Simulation summary

manganese cadmium oxide (MnCd₃O₄) (Pmmm), on the lattice of MgCd3O4 by GGA-PBEsol -> DOS within ~0.2 eV of E_F 0.164 states/eV per atom, degree of spin polarisation around E_F 82.12 %, highest spin magnetic moment among all atomic sites 4.181 μ_B
Ca2IrAgC (P4/mmm) by r²SCAN -> nearest-neighbour Ir–C distance 1.91 angstrom, nearest-neighbour Ca–C distance 2.57 angstrom, nearest-neighbour Ca–Ag distance 3.20 angstrom
GeSi₅ (P2₁/m), (010) slab, 3.9 Å film, hydrogen-capped by GGA-PBEsol -> CBM depth below vacuum 2.99 eV
Sr-Au-Ga compound Sr₃Au₂Ga₃ (Cmcm) by r²SCAN -> hyperbolic window width 0.00 eV, mean ε2 over 800–2500 nm (interband only, no Drude term) 34